First-principles data

HSE06 gives Bi2ZnO4 [C2/m, monoclinic] a computed layer band gap of 3.54 eV. r2SCAN+rVV10 predicts that Pt3AlO8 [R-3m, rhombohedral] has a computed layer band gap of 0.00 eV and a computed layer gap of one spin of 2.74 eV. HSE06 gives Sr3Fe2O5Br2 [I4/mmm, tetragonal] a computed layer band gap of 3.67 eV. HSE06 gives NaB(OH)4 [P21/c, monoclinic] a computed layer band gap of 6.39 eV. r2SCAN+rVV10 gives BaCaNiGa [R3m] a computed layer band gap of 0.00 eV. HSE06 gives Ga2S3 [R-3m, rhombohedral] a computed layer band gap of 1.32 eV.